First-principles data

orthorhombic YP₂O₆F (I2₁2₁2₁, orthorhombic) | DFT-LDA | static εr: 6.7
monoclinic Li₂SnSe₃ (Cc, monoclinic) | r2SCAN+rVV10 | static εr: 8.0
rhombohedral ordered WSe₀.₂₅S₁.₇₅ (R3m, rhombohedral), +1% biaxial strain in the (0001) plane, other dimensions held | PBE+D3(BJ) | static εr: 12.1
orthorhombic LiTcO₄ (Cmcm, orthorhombic) | DFT (r2SCAN) | static εr: 7.4
rhombohedral MgSiO₃ (R3c, rhombohedral) | DFT (PBE) | static εr: 13.9; vs observed: MgSiO3 (enstatite, Pbca): static permittivity 8.23 (natural mineral)
monoclinic Ga₂Al₂SnO₈ (C2/m, monoclinic) | DFT (r2SCAN) | static εr: 9.0
CsRbNa4B2O6 (Pmm2) | DFT (PBE) | static εr: 7.8
orthorhombic KC₄N₃ (Pmmn, orthorhombic) | DFT (r2SCAN) | static εr: 4.9
cubic CaF₂ | DFT (PBEsol) | static εr: 7.8; vs observed: static permittivity 6.92 (fluorite, 298 K)
tetragonal NbBO₄ (I4₁/amd, tetragonal) | DFT (r2SCAN) | static εr: 16.8
triclinic Sr₃Ru(CN)₄ (P1, triclinic) | r2SCAN+rVV10 | static εr: 12.4
CaMgAsI (Pmm2), +3% biaxial strain in the (001) plane, other dimensions held | DFT (PBEsol) (remark: doubtful) | static εr: 9.6
monoclinic Ca₇Mg₅Te₄O₂₄ (P2, monoclinic) | DFT (r2SCAN) | static εr: 20.0
rhombohedral LiAsF₆ (R3̄, rhombohedral) | r2SCAN+rVV10 | static εr: 4.9
trigonal CaMg₂Sb₂ (P3̄m1, trigonal), +2.4% biaxial strain in the (10-10) plane | DFT (PBEsol) | static εr: 18.0
CuScSe2 (P3m1) | DFT (r2SCAN) | static εr: 20.2
trigonal CaCdZnSe₃ (P3m1, trigonal) | DFT (PBEsol) (remark: doubtful) | static εr: 10.0
orthorhombic HoCuS₂ (Pnma, orthorhombic) | DFT (r2SCAN) | static εr: 14.6
cubic Ca₄Ga₃Al₃O₁₂Te (P4̄3n, cubic) | DFT (r2SCAN) | static εr: 8.8
hexagonal ordered W₀.₅Mo₀.₅Se₂ (P6̄m2, hexagonal), +1.2% biaxial strain in the (0001) plane | PBE+D3(BJ) (remark: doubtful) | static εr: 14.1
c-BP, +0.8% biaxial strain in the (001) plane | DFT (PBE) | static εr: 9.3; vs observed: unstrained BP (cubic, F-43m): static permittivity 11 (298 K)
orthorhombic BaLuBiS₄ (Pnma, orthorhombic) | DFT (PBEsol) | static εr: 22.1
tetragonal ZrO₂ (P4₂/nmc, tetragonal), -4.5% biaxial strain in the (100) plane, other dimensions held | DFT (PBE) | static εr: 32.8; vs observed: unstrained ZrO2 (tetragonal, P42/nmc): static permittivity 26 (ceramic, 298 K, at 100 kHz)
trigonal CaAs₂O₆ (P3̄1m, trigonal) | DFT (r2SCAN) | static εr: 9.7